DFT results

La2FeIn (P4/mmm, tetragonal) by PBEsol+DMFT → γel 18.148 mJ/(mol K²)
ordered Hf0.5Ti0.5Pd7 (P4/mmm, tetragonal) by DFT (r2SCAN) → E_hull 33 meV atom⁻¹, cohesive energy Ec 4.69 eV/atom, DOS at the Fermi level 0.87 per eV per atom, Sommerfeld parameter γ from the bare DOS at EF 16.32 mJ/(mol K²), density 11.75 g cm⁻³, energy of formation including the spin-orbit interaction -0.411 eV/atom
CaScO(BO3) (Pnma) by DFT (r2SCAN) → CV at 50 K 12.6 J/(mol K), CV at 100 K 44.1 J/(mol K), CV at 200 K 92.4 J/(mol K), CV at 298 K 119.0 J/(mol K), CV at 600 K 152.6 J/(mol K), CV at 1000 K 165.2 J/(mol K)
perovskite GdVO3 by r2SCAN+U → V(300 K) 11.65 Å^3/atom, mass density at 300 K 7.30 g cm⁻³, static-lattice bulk modulus 194 GPa, modulus of hydrostatic compression at a temperature of 0 K 190 GPa, modulus of hydrostatic compression at a temperature of 300 K 187 GPa, Cp at 300 K 99.0 J/(mol K) [experimental value: density 7.41 g/cm³ (perovskite, from unit-cell volume), heat capacity 98.4 J/(mol K) (298 K)]
Mg4Au3Ge (P4/mmm) by DFT (r2SCAN) → E_hull 58 meV atom⁻¹, cohesive energy Ec 3.09 eV/atom, DOS at the Fermi level 0.28 per eV per atom, Sommerfeld parameter γ from the bare DOS at EF 5.28 mJ/(mol K²), density 8.83 g cm⁻³, energy of formation including the spin-orbit interaction -0.472 eV/atom
ZrNi2Ge (P63/mmc, hexagonal), (0001)-plane biaxial strain: +1.6% by PBEsol+DMFT → γel 9.228 mJ/(mol K²)
La2Ag3Zn (Cm, monoclinic) by DFT (r2SCAN) → E_hull 1 meV atom⁻¹, cohesive energy Ec 3.32 eV/atom, DOS at the Fermi level 0.78 per eV per atom, Sommerfeld parameter γ from the bare DOS at EF 10.98 mJ/(mol K²), density 7.74 g cm⁻³
BaAuSn3 (I4mm, tetragonal) by DFT (r2SCAN) → CV at 50 K 73.5 J/(mol K), CV at 100 K 106.5 J/(mol K), CV at 200 K 119.5 J/(mol K), CV at 298 K 122.5 J/(mol K), CV at 600 K 124.0 J/(mol K), CV at 1000 K 124.5 J/(mol K)
VAu (P4/nmm) by PBEsol+DMFT → γel 16.136 mJ/(mol K²)
CrTi2S6 (C2/m, monoclinic) by r2SCAN+rVV10 → phonon entropy at 50 K 13.5 J/(mol K), phonon entropy at 100 K 55.8 J/(mol K), phonon entropy at 200 K 152.1 J/(mol K), phonon entropy at 298 K 226.8 J/(mol K), phonon entropy at 600 K 374.4 J/(mol K), phonon entropy at 1000 K 486.9 J/(mol K)
Ti4InSiC2 (P-6m2, hexagonal) by PBEsol+DMFT → γel 7.592 mJ/(mol K²)
orthorhombic indium orthovanadate (InVO4) by DFT (r2SCAN) → lowest ω_opt(Γ) (< 0 if imaginary) 107.6 cm^-1, mean coefficient of linear thermal expansion at T = 300 K 4.727 ppm/°C, thermodynamic Grüneisen parameter γth at 300 K 0.506, isobaric heat capacity at 300 K 110.04 J/(mol K), entropy at 298.15 K 114.18 J/(mol K)